Calculated properties

| Crystal | Space group | Method | Result |
|---|---|---|---|
| Cu2ZnSiTeS3 | Cm, monoclinic | DFT-r2SCAN | elastic tensor component C46 -1.7 GPa |
| MnPtSe4 | P2/m, monoclinic | r2SCAN+rVV10 | elastic tensor component C44 46.3 GPa; elastic tensor component C55 14.3 GPa; elastic tensor component C66 12.7 GPa; elastic tensor component C15 0.2 GPa; elastic tensor component C25 9.1 GPa; elastic tensor component C35 -9.2 GPa |
| Sr2RhAs | Amm2, orthorhombic | r2SCAN+rVV10 | elastic tensor component C44 24.9 GPa; elastic tensor component C55 18.5 GPa; elastic tensor component C66 10.8 GPa |
| NbRuRhPd | Pmmm | DFT-r2SCAN | elastic tensor component C11 380 GPa; elastic tensor component C12 214 GPa; elastic tensor component C13 198 GPa; elastic tensor component C22 396 GPa; elastic tensor component C23 173 GPa; elastic tensor component C33 406 GPa |